Simulation summary

Within vdW-DF3-opt2, rhombohedral GeTe is found to have a cell volume (hexagonal axes, Z = 3) of 164.4 Å³.
Hg₂Zn₂TeSe₃ [No. 42] was studied in DFT-PBE, where its cell volume V (32 atoms) equals 910.3 Å³.
Within DFT (r2SCAN), Si5C3 [Cm] is found to have a unit cell volume of 202.7 Å³, a number of formula units Z of 2 and a volume per atom of 12.67 Å³.
Within DFT (r2SCAN), CdCrO₃(SO₄) [No. 4] is found to have a unit cell volume of 328.6 Å³ and a number of atoms in the cell of 20.
Within SevenNet-0 (machine-learned potential), Ir4Ru5Ni [P4/mmm] is found to have a unit-cell volume of 137.7 Å³ and a number of atoms in the cell of 10.
La4W6O23F [P-1] was studied in hybrid DFT (HSE06), where its volume of the unit cell equals 1055 Å³ and its number of formula units Z equals 2.
Within DFT-PBEsol, Y3Sc2Al3O12 [Ia-3d] is found to have a volume of the unit cell (160 atoms) of 1856 Å³.
Within r²SCAN+rVV10, BiGa₂O₅ [No. 14] is found to have a volume of the conventional unit cell of 768.6 Å³ and a number of atoms in the cell of 64.
Within hybrid DFT (HSE06), ZrPd3Si2 [P6/mmm] is found to have a unit cell volume (Z = 1) of 95.50 Å³ and a volume per atom of 15.92 Å³.
Within DFT (r2SCAN), Pb₂Lu₂O₅ [No. 123] is found to have a volume of the conventional unit cell of 146.1 Å³, a number of formula units Z of 1 and a volume per atom of 16.24 Å³.
Within DFT (r2SCAN), NbIr [No. 51] is found to have a volume of the unit cell (4 atoms) of 63.80 Å³.
Within DFT (r2SCAN), Cr₂Zn [No. 139] is found to have a volume of the unit cell of 81.96 Å³ and a number of atoms in the cell of 6.
Within DFT (r2SCAN), Pd₉In₂Sn [No. 123] is found to have a unit cell volume of 192.0 Å³ and a number of formula units Z of 1.
Within DFT (r2SCAN), LiCr₃O₈ [No. 146] is found to have a unit cell volume (hexagonal axes, Z = 3) of 447.5 Å³.
Within DFT-PBEsol, Mg₈Ta₃NbO₁₈ [No. 143] is found to have a cell volume (30 atoms) of 322.7 Å³.
Hg₃ZnSTe₃ [No. 160] was studied in PET-OMat-S (machine-learned potential), where its volume of the unit cell (hexagonal axes) equals 775.8 Å³ and its number of atoms in the cell equals 24.
La₂YRh [No. 62] was studied in DFT (r2SCAN), where its cell volume (Z = 4) equals 484.6 Å³ and its volume per atom equals 30.29 Å³.
rock-salt TiC was studied in DFT-PBE, where its unit-cell volume (Z = 4) equals 81.60 Å³ and its volume per atom equals 10.20 Å³.
Within DFT-PBEsol, defect chalcopyrite CdGa2Se4 [I-4] is found to have a conventional cell volume (14 atoms) of 353.5 Å³.
Within PET-OMat-S (machine-learned potential), CoNi2InSb [P-6m2] is found to have a cell volume (Z = 1) of 78.49 Å³.
Within HSE06+D3, (SOF₃)(BF₄) [No. 156] is found to have a unit cell volume (Z = 1) of 190.5 Å³.
rock-salt InP was studied in PET-OMAD-S (machine-learned potential), where its unit cell volume equals 162.9 Å³ and its number of atoms in the cell equals 8.
Within DFT (r2SCAN), L12 Mg₃Sn is found to have a volume of the conventional unit cell (4 atoms) of 88.40 Å³.
Li2PdH4 [I4/mmm] was studied in DFT (r2SCAN), where its unit-cell volume (14 atoms) equals 133.1 Å³.
Zn3SeTe2 [P63mc] was studied in DFT-PBEsol, where its volume of the unit cell equals 312.6 Å³ and its number of atoms in the cell equals 12.
Tl2LuSbS4 [R-3m] was studied in DFT (r2SCAN), where its conventional cell volume (hexagonal axes, Z = 3) equals 613.4 Å³.
Within MS2, full-Heusler LiRhGa₂ is found to have a cell volume V (16 atoms) of 216.4 Å³ and a volume per atom of 13.52 Å³.
SrMg9Cu3 [C2/m] was studied in DFT (r2SCAN), where its unit cell volume (Z = 2) equals 537.7 Å³ and its volume per atom equals 20.68 Å³.
Within SevenNet-l3i5 (machine-learned potential), ScTaO₄ [No. 115] is found to have a volume of the conventional unit cell of 64.62 Å³ and a number of atoms in the cell of 6.
ZnHg₆Te₇ [No. 160] was studied in PET-OMAD-S (machine-learned potential), where its conventional cell volume (hexagonal axes) equals 1414 Å³, its number of atoms in the cell equals 42 and its volume per atom equals 33.66 Å³.
Within MACE-MPA-0+D3(BJ) (machine-learned potential), WMo₃S₄Se₄ [No. 8] is found to have a volume of the unit cell (24 atoms) of 456.7 Å³ and a volume per atom of 19.03 Å³.
WHf₃O₈ [No. 21] was studied in DFT-PBEsol, where its volume of the unit cell equals 322.4 Å³ and its number of atoms in the cell equals 24.